{"formula": "ferroelectric LiTaO3", "sg": "R3c", "measured": "bulk modulus = 124.6 GPa (single crystal, 298 K, constant E, Reuss value from measured single-crystal elastic constants)", "xc": "GGA-PBE", "bulk modulus K [GPa]": 120}
{"formula": "K2Te7", "sg": "P-1", "case": "no spin", "xc": "r2SCAN+rVV10", "bulk modulus K [GPa]": 17}
{"formula": "ScAl3 (scandium trialuminide)", "sg": "Pm-3m", "case": "with the lattice vectors of RhAl3", "measured": "unstrained ScAl3 (L1_2, Pm-3m): bulk modulus = 99 GPa (298 K)", "xc": "PW91", "bulk modulus K [GPa]": 161}
{"formula": "KLi2BSe3", "sg": "P2_1/m", "xc": "GGA-PBE", "bulk modulus K [GPa]": 10}
{"formula": "Al2SbP", "sg": "P-4m2", "xc": "PET-OMAD-S (machine-learned potential)", "bulk modulus K [GPa]": 65}
{"formula": "rock-salt CaSe", "sg": "Fm-3m", "measured": "bulk modulus = 49 GPa (NaCl type, mean cation polyhedral modulus, equals crystal's by symmetry)", "xc": "LDA", "bulk modulus K [GPa]": 58}
{"formula": "Al2ScInN4", "sg": "R-3m", "xc": "PET-MAD-S 1.6 (machine-learned potential)", "bulk modulus K [GPa]": 226}
{"formula": "Hf2TaB6", "sg": "P6/mmm", "xc": "GGA-PBE", "bulk modulus K [GPa]": 267}
{"formula": "NaAgCl2", "sg": "P4/mmm", "xc": "PET-OMAD-S (machine-learned potential)", "bulk modulus K [GPa]": 42}
{"formula": "Pt (platinum)", "sg": "Fm-3m", "case": "under an applied pressure of 10 GPa", "measured": "Pt (Fm-3m) at ambient pressure: bulk modulus = 278 GPa (compressibility)", "xc": "PET-OMAD-S (machine-learned potential)", "bulk modulus K [GPa]": 316}
{"formula": "GdOsGa3", "sg": "Pm-3m", "xc": "r²SCAN", "bulk modulus K [GPa]": 129}
{"formula": "LiBC (lithium borocarbide)", "sg": "P6_3/mmc", "xc": "GGA-PBEsol", "bulk modulus K [GPa]": 156}
{"formula": "Os (osmium)", "sg": "P6_3/mmc", "case": "under an applied pressure of 6 GPa", "measured": "Os (hexagonal, P63/mmc): bulk modulus = 395 GPa (helium pressure medium, high-pressure X-ray diffraction)", "xc": "GGA-PBEsol", "bulk modulus K [GPa]": 464}
{"formula": "MoFeBe", "sg": "Cmcm", "xc": "r²SCAN", "bulk modulus K [GPa]": 205}
{"formula": "La2HgBi4", "sg": "I-4m2", "case": "without spin polarization", "xc": "r²SCAN", "bulk modulus K [GPa]": 52}
{"formula": "Cs3KBr4", "sg": "Pm-3m", "xc": "GGA-PBE", "bulk modulus K [GPa]": 11}